Simulation summary

Within r²SCAN with HSE06 band edges, a missing O atom (VO) in strontium calcium oxide Sr₂CaO₃ (P3̄m1, no. 164) (site 2d at 1/3 2/3 0.85, in the growth that favours it most) (remark: further charges may be stable) is found to have an E_f(q = +2, EF = E_VBM) of -5.15 eV, an E_f(q = +1, EF = E_VBM) of -2.89 eV and an E_f(q = 0, EF = E_VBM) of 1.06 eV.
Within r²SCAN with HSE06 band edges, Na replacing Ag (NaAg) in thenardite-type Ag₂SO₄ (in the growth that favours it most) is found to have an E_f(q = 0, EF = E_VBM) of 0.17 eV.
Sn replacing Sb (SnSb) in calcium antimonide Ca₂Sb (I4/mmm, no. 139) (in the growth that favours it most) was studied in r²SCAN+rVV10 with HSE06 band edges (remark: further charges may be stable), where its E_f(q = -1, EF = E_VBM) equals 0.76 eV.
Within r²SCAN with HSE06 band edges, Y vacancy in Y3Cu3Sb4 (I-43d) (in the growth that favours it most) is found to have an E_f(q = 0, EF = E_VBM) of 1.91 eV, an E_f(q = -1, EF = E_VBM) of 1.92 eV and an E_f(q = -3, EF = E_VBM) of 2.40 eV.
A missing F atom (VF) in Nb₂OF₈ (P2/c, no. 13) (site 4g at 0.46 0.1 0.08, in the growth that favours it most) was studied in r²SCAN+rVV10 with HSE06 band edges, where its E_f(q = +1, EF = E_VBM) equals -4.03 eV, its E_f(q = 0, EF = E_VBM) equals 0.71 eV and its E_f(q = -1, EF = E_VBM) equals 7.69 eV.
Within r²SCAN with HSE06 band edges, Al on Ge's site in Li2SrGeS4 (I-42m) (in the growth that favours it most) is found to have an E_f(q = +1, EF = E_VBM) of 0.62 eV, an E_f(q = 0, EF = E_VBM) of 1.04 eV and an E_f(q = -1, EF = E_VBM) of 1.72 eV.
Zr replacing Y (ZrY) in yttrium bismuth oxide YBiO₃ (R3c, no. 161) (in the growth that favours it most) was studied in r²SCAN with HSE06 band edges (remark: further charges may be stable), where its E_f(q = +1, EF = E_VBM) equals -1.97 eV.
Ag vacancy in Ag3PSe4 (Pmn21) (site 4b at 0.2 0.28 0.38, in the growth that favours it most) was studied in r²SCAN with HSE06 band edges, where its E_f(q = 0, EF = E_VBM) equals 0.62 eV and its E_f(q = -1, EF = E_VBM) equals 0.73 eV.
Within r²SCAN+rVV10 with HSE06 band edges, a Cd-on-Mg antisite defect (CdMg) in CdMgGe₂As₄ (I4̄, no. 82) (in the growth that favours it most) is found to have an E_f(q = 0, EF = E_VBM) of -0.01 eV.
A missing Ba atom (VBa) in W₂Zn₂SrBa₃O₁₂ (R3m, no. 160) (site 3a at 0 0 0.25, in the growth that favours it most) was studied in r²SCAN with HSE06 band edges, where its E_f(q = +4, EF = E_VBM) equals 1.74 eV, its E_f(q = +2, EF = E_VBM) equals 1.87 eV, its E_f(q = +1, EF = E_VBM) equals 3.30 eV, its E_f(q = 0, EF = E_VBM) equals 4.36 eV and its E_f(q = -2, EF = E_VBM) equals 6.04 eV.
Within r²SCAN with HSE06 band edges, Sm replacing Sr (SmSr) in beta-Sr₂SiO₄ (P2₁/c, no. 14) (site 4e at 0.03 0.0 0.3, in the growth that favours it most) (remark: further charges may be stable) is found to have an E_f(q = +1, EF = E_VBM) of -4.04 eV, an E_f(q = -1, EF = E_VBM) of 8.03 eV, an E_f(q = -2, EF = E_VBM) of 14.25 eV and an E_f(q = -3, EF = E_VBM) of 20.88 eV.
Within r²SCAN with HSE06 band edges, a Tl self-interstitial (Tlᵢ) in Tl₃BS₃ (P2₁/m, no. 11) (in the growth that favours it most) (remark: From another starting structure this defect rearranged the whole cell, so a lower form exists, its energies are upper limits, and its levels may be wrong) is found to have an E_f(q = +1, EF = E_VBM) of 0.15 eV and an E_f(q = 0, EF = E_VBM) of 1.65 eV.